According to the study of a defect (r²SCAN+rVV10, along one configuration coordinate), the $\mathrm{Al_{Ge}}$ defect in Ge$_{4}$Se$_{9}$ (space group Pca2$_{1}$) has a full width at half maximum of the defect emission at 300 K of 0.36 eV and a defect electron-phonon coupling strength (Huang-Rhys S) of 24.2.